Crystal; Space group; System; Functional; Result
NaRhTe₂; P-3m1; -; r²SCAN+rVV10 shifted to the HSE06 gap; "ordinary index n_o at 589 nm (E ⊥ c) 4.05; refractive index along the c axis at 589 nm 2.73"
P4/mmm Ba2Nb5O9(001) on C2/m CuAl(001); -; -; r²SCAN+rVV10; "separation work 1.49 J/m^2; closest atomic contact across the interface 1.88 angstrom; interfacial contact potential -0.662 eV"
(10-10)-oriented hexagonal Laves phase TaCr₂ surface; -; terminated by a half layer of Cr over 2 Cr and Ta₂Cr; DFT (r2SCAN); work function Φ 4.12 eV
Sr₃Cu₂Zn₂As₄; P-3m1; -; DFT (r2SCAN); "square root of the per-axis mean-square displacement (MSD) of Sr at 0 K 0.042 angstrom; square root of the per-axis mean-square displacement (MSD) of Cu at 0 K 0.047 angstrom; square root of the per-axis mean-square displacement (MSD) of Zn at 0 K 0.048 angstrom; square root of the per-axis mean-square displacement (MSD) of As at 0 K 0.042 angstrom"
CuAu₇(SeO₃)₈; P-1; -; hybrid DFT (HSE06); computed band gap with SOC 1.81 eV
CdBeS₂; I-42d; -; DFT (r2SCAN); "ΔE_hull 36 meV atom⁻¹; atomisation energy per atom 3.67 eV atom⁻¹; crystallographic density D_x 4.04 g/cc"
C₁₀H₈AgCuN₅O₈; P-1; -; r²SCAN+rVV10 shifted to the HSE06 gap; "energy at which direct absorption first reaches 1 per micrometre 3.32 eV; computed optical absorption onset relative to E_g 0.34 eV; energy at which direct absorption first reaches 10 per micrometre 4.82 eV; direct absorption coefficient at 589 nm 0.00 per μm; photovoltaic efficiency limit of a 0.5 μm film from direct optical transitions 2.3 %"
In3Ga3S3Te2Se; P31m; -; DFT (LDA); "largest normal-mode wavenumber at the simulation cell's Brillouin-zone center 284.3 cm-1; ΔH_mix relative to InGaSSe (P3m1) and InGaSTe (P3m1) -0.586 meV atom⁻¹"
TiNiPdAu; I-4m2; -; DFT (r2SCAN); "ratio of absorption cross-section to particle volume for a small sphere suspended in water at wavelengths of 400 to 700 nm 8.3 μm²/μm³; ratio of absorption cross-section to particle volume for a small sphere suspended in water at wavelengths of 700 to 1350 nm 2.6 μm²/μm³"
Zr4CoSi; P4/mcc; -; DFT (r2SCAN); "Zr local moment 0.08 μ_B; Co local moment -0.59 μ_B"
CdO; I4/m; -; PET-OMAD-S (machine-learned potential); lowest zone-center optical phonon frequency (negative if imaginary) 34.67 cm-1
La₂Au₃In; Fmmm; -; DFT (r2SCAN); "average Bader volume of La 22.2 Å^3; average Bader volume of Au 27.0 Å^3; average Bader volume of In 23.7 Å^3"
(131)-oriented Pr₆N₅ surface; C2/m; -; DFT (r2SCAN); work function Φ 2.23 eV
Na₃OsH₇; P4₂/mnm; -; DFT (r2SCAN); "m_e* in the ab plane 0.56 m_e; electron effective mass along c 6.6 m_e"
Sn(100) on LiGaO2(010) (β-NaFeO2 structure); -; -; r²SCAN+rVV10; interface spacing 2.27 angstrom
CsCl-type HfOs; -; -; DFT (r2SCAN); compression modulus 237 GPa
Ca₃SnSi₂O₉; P2₁/c; -; DFT (r2SCAN); max. polar LO freq. 1084 cm-1
TiTaIrPtGe₂; R3m; -; DFT (r2SCAN); "phononic thermal conductivity κ_ph parallel to the crystallographic a axis at room temperature from the BTE at the r2SCAN level 23.12 W/(m·K); κ_L along b at room temperature (r2SCAN, phonon BTE) 23.12 W/(m·K); c-axis lattice thermal conductivity at room temperature from the Boltzmann transport equation with r2SCAN 20.34 W/(m·K); cutoff MFP giving half of the total lattice thermal conductivity at room temperature by the BTE with the r2SCAN meta-GGA 90.4 nm; directionally averaged lattice thermal conductivity κ_l at room temperature for a monoisotopic composition (Peierls–Boltzmann equation, r2SCAN) 22.70 W/(m·K); Γ_4ph/Γ_total of heat-carrying phonons at room temperature (r2SCAN, BTE) 2.7 %"
Ca3SCl; P-3m1; -; vdW-DF3-opt2; V/N 29.9 Å³/atom
CsP₅; Pmc2₁; -; r²SCAN + spin-orbit coupling; r²SCAN bandgap including SOC 1.63 eV
Ti₃NbN₄; Pm-3m; at 300 K; DFT (r2SCAN); "wavenumber below which vibrational modes carry 50% of the heat current 129 cm-1; wavenumber below which vibrational modes carry 90% of the heat current 216 cm-1"
ordered Mg₂Ge₀.₅Si₀.₅; P4/mmm; -; DFT (r2SCAN); max. polar LO freq. 333 cm-1
Y₂Zn₃In; Fmmm; -; DFT (r2SCAN); "plasma energy 3.89 eV; RMS Fermi velocity 4.94 ×10⁵ m/s; figure of merit ρ_0λ 17.5 ×10⁻¹⁶ Ω m²; lowest plasma frequency ω_p 3.62 eV; plasma frequency along the direction where it is highest 4.14 eV; figure of merit ρλ along the optimal transport axis 16.1 ×10⁻¹⁶ Ω m²"
In4Se3S; Pm; sheet, 2 layers; r²SCAN+D3(BJ); average electron effective mass 0.19 m_e